Co<sub>3</sub>Fe<sub>3</sub>Si<sub>2</sub> (R3m, no. 160)
functional: r2SCAN meta-GGA
heat capacity at 50 K and constant volume: 14.4 J/(mol K)
heat capacity at 100 K and constant volume: 75.2 J/(mol K)
heat capacity at 200 K and constant volume: 149.6 J/(mol K)
heat capacity at 298 K and constant volume: 174.4 J/(mol K)
heat capacity at 600 K and constant volume: 192.8 J/(mol K)
heat capacity at 1000 K and constant volume: 196.8 J/(mol K)

ZnDyPO (R-3m, no. 166)
functional: r2SCAN meta-GGA
heat capacity at 50 K and constant volume: 21.6 J/(mol K)
heat capacity at 100 K and constant volume: 47.6 J/(mol K)
heat capacity at 200 K and constant volume: 76.0 J/(mol K)
heat capacity at 298 K and constant volume: 87.2 J/(mol K)
heat capacity at 600 K and constant volume: 96.4 J/(mol K)
heat capacity at 1000 K and constant volume: 98.4 J/(mol K)

Pt<sub>3</sub>Rh (P4/mmm, no. 123)
functional: PBEsol+DMFT
Sommerfeld constant: 21.272 mJ/(mol K²)

NbLaGe (P4/nmm, no. 129)
functional: r2SCAN meta-GGA
E above hull: 39 meV atom⁻¹
cohesive energy: 5.40 eV/atom
N(E<sub>F</sub>): 0.48 per eV per atom
bare Sommerfeld coefficient: 3.36 mJ/(mol K²)
mass density: 7.07 g/cc

CaLiN (Pnma, no. 62)
functional: r2SCAN meta-GGA
heat capacity at 50 K and constant volume: 4.8 J/(mol K)
heat capacity at 100 K and constant volume: 21.0 J/(mol K)
heat capacity at 200 K and constant volume: 46.8 J/(mol K)
heat capacity at 298 K and constant volume: 59.1 J/(mol K)
heat capacity at 600 K and constant volume: 70.2 J/(mol K)
heat capacity at 1000 K and constant volume: 73.2 J/(mol K)

InLiSi<sub>2</sub>O<sub>6</sub> pyroxene
functional: r2SCAN meta-GGA
vibrational entropy S<sub>vib</sub> at T = 50 K: 7 J/(mol K)
vibrational entropy S<sub>vib</sub> at T = 100 K: 32 J/(mol K)
vibrational entropy S<sub>vib</sub> at T = 200 K: 94 J/(mol K)
vibrational entropy S<sub>vib</sub> at T = 298 K: 152 J/(mol K)
vibrational entropy S<sub>vib</sub> at T = 600 K: 288 J/(mol K)
vibrational entropy S<sub>vib</sub> at T = 1000 K: 404 J/(mol K)

ordered In<sub>0.25</sub>Al<sub>0.75</sub>Te (P6<sub>3</sub>mc, no. 186)
functional: r2SCAN+rVV10
vibrational entropy S<sub>vib</sub> at T = 50 K: 14.4 J/(mol K)
vibrational entropy S<sub>vib</sub> at T = 100 K: 32.4 J/(mol K)
vibrational entropy S<sub>vib</sub> at T = 200 K: 58.8 J/(mol K)
vibrational entropy S<sub>vib</sub> at T = 298 K: 76.6 J/(mol K)
vibrational entropy S<sub>vib</sub> at T = 600 K: 110.2 J/(mol K)
vibrational entropy S<sub>vib</sub> at T = 1000 K: 135.4 J/(mol K)

GaNi<sub>4</sub>Zr (F-43m, no. 216)
functional: PBEsol+DMFT
Sommerfeld constant: 18.720 mJ/(mol K²)

quicksilver (Hg) (Im-3m, no. 229)
functional: r2SCAN meta-GGA
E above hull: 0.0 meV atom⁻¹
cohesive energy: 0.47 eV/atom
N(E<sub>F</sub>): 0.19 per eV per atom
bare Sommerfeld coefficient: 0.45 mJ/(mol K²)
mass density: 12.33 g/cc
formation energy per atom including spin-orbit coupling: 0.027 eV/atom
lab value: Hg (solid, R-3m): cohesive energy 0.694 eV per atom (at melting point); Hg (α (trigonal), R-3m): Sommerfeld coefficient 1.81 mJ/(mol K²); Hg (α, rhombohedral, R-3m): density 14.3 g/cm³ (123 K, calculated from lattice constants, X-ray powder diffraction)

GaCo (R-3m, no. 166)
functional: PET-OMAD-S (machine-learned potential)
mean linear thermal expansivity at 300 K: 12.54 10⁻⁶/K
average Grüneisen parameter at 300 K: 2.033
heat capacity at 300 K under constant pressure: 47.42 J/(mol K)
standard entropy at 298.15 K: 58.96 J/(mol K)

MnZrAs<sub>2</sub>O<sub>8</sub> (I-4m2, no. 119)
functional: r2SCAN+U
vibrational entropy S<sub>vib</sub> at T = 50 K: 11 J/(mol K)
vibrational entropy S<sub>vib</sub> at T = 100 K: 50 J/(mol K)
vibrational entropy S<sub>vib</sub> at T = 200 K: 143 J/(mol K)
vibrational entropy S<sub>vib</sub> at T = 298 K: 222 J/(mol K)
vibrational entropy S<sub>vib</sub> at T = 600 K: 395 J/(mol K)
vibrational entropy S<sub>vib</sub> at T = 1000 K: 539 J/(mol K)

AlZnNiZr (P-3m1, no. 164)
functional: PBEsol+DMFT
Sommerfeld constant: 6.484 mJ/(mol K²)